Simulation summary

crystal; space group; method; remark; result
AlZr; R-3m; PBE; -; "volume of the unit cell (hexagonal axes) 121.0 Å³; number of formula units Z 3"
Bi3In3Zr10; P-62m; r2SCAN; -; "cell volume 373.4 Å³; number of atoms in the cell 16"
W4ZrHf; F-43m; PBE; -; "volume of the unit cell 447.3 Å³; number of formula units Z 4"
Ti2PdNi3Al2; P-4m2; SCAN+rVV10; -; unit cell volume (8 atoms) 103.2 Å³
Yb3CoSn6; Cmcm; r2SCAN; -; unit cell volume (Z = 4) 969.6 Å³
AgGa4; Imma; r2SCAN; -; "volume of the conventional unit cell 353.2 Å³; number of formula units Z 4; volume per atom 17.66 Å³"
Hf2Zr2S7Se; P3m1; r²SCAN+D3(BJ); -; "unit-cell volume 273.3 Å³; number of formula units Z 1"
B-V2O5; C2/c; r²SCAN+D3(BJ)-ATM; -; unit cell volume (Z = 4) 282.9 Å³
bixbyite-type dithulium trisulfide; -; PBE; -; "unit cell volume 1978 Å³; number of formula units Z 16"
Ga3AlMg4S10; Cm; r²SCAN+D3(BJ); -; "conventional cell volume 709.9 Å³; number of atoms in the cell 36; volume per atom 19.72 Å³"
Y2Sr3P4; C2/m; r2SCAN; -; unit-cell volume (36 atoms) 1005 Å³
AuMnSc2C; P4/mmm; r2SCAN; "not the ground state; doubtful"; "unit cell volume 80.76 Å³; number of atoms in the cell 5"
CaAg2Te2; P-3m1; r²SCAN+rVV10; -; "conventional cell volume 135.2 Å³; number of atoms in the cell 5"
Ga2Ir3Sc; Cmmm; r2SCAN; -; unit cell volume (12 atoms) 175.8 Å³
Cu6CaAs2; P4/mmm; r2SCAN; -; volume of the unit cell (9 atoms) 137.4 Å³
NiVTi2; P4/mmm; r2SCAN; -; "unit cell volume 56.39 Å³; number of atoms in the cell 4; volume per atom 14.10 Å³"
NbMoS4; P-6m2; PBE+D3(BJ); -; "unit cell volume 107.6 Å³; number of atoms in the cell 6"
BaB4S7; Pmn21; HSE06; -; cell volume (24 atoms) 398.2 Å³
SnCdZn2Pd4; P4/mmm; PET-OMAD-S (machine-learned potential); doubtful: it relaxed to a cell whose proportions differ from the given one's by over 8%; "volume of the conventional unit cell 123.4 Å³; number of formula units Z 1; volume per atom 15.42 Å³"
sodium sulfhydrate; P21/m; PBEsol; -; "unit cell volume 99.52 Å³; number of atoms in the cell 6"
magnesium fluosilicate; R-3; r2SCAN; -; "cell volume (hexagonal axes) 268.8 Å³; number of atoms in the cell 24"
GaInP2; P3m1; PBEsol; -; "unit cell volume 92.54 Å³; number of atoms in the cell 4; volume per atom 23.14 Å³"
Cu2CaO3; Pmmn; PBEsol; -; "volume of the conventional unit cell 145.3 Å³; number of formula units Z 2"
MoTa5Te4; Cmmm; r²SCAN+rVV10; -; cell volume V (Z = 2) 442.2 Å³
NbZr2HfN4; R-3m; r2SCAN; -; "volume of the conventional unit cell (hexagonal axes) 278.2 Å³; number of formula units Z 3"
SnHPO3; P-3; r2SCAN; -; "conventional cell volume 215.3 Å³; number of atoms in the cell 12"
SnGe3; P3m1; GFN1-xTB (tight binding); -; "cell volume (12 atoms) 314.2 Å³; volume per atom 26.18 Å³"
Zn3Se2Te; Imm2; LDA; -; "volume of the unit cell 282.8 Å³; number of atoms in the cell 12; volume per atom 23.56 Å³"
Bi2Sb2S3; R-3m; vdW-DF3-opt2; -; "unit cell volume (hexagonal axes) 572.3 Å³; number of formula units Z 3; volume per atom 27.25 Å³"
CsYCdSe3; Cmcm; r²SCAN+rVV10; -; "unit-cell volume 745.4 Å³; number of atoms in the cell 24"
Ni8Pt4CoMn; P-1; r2SCAN; -; unit cell volume (Z = 1) 173.7 Å³
Ga3AlP4; P-43m; LDA; -; "unit cell volume 160.6 Å³; number of formula units Z 1; volume per atom 20.07 Å³"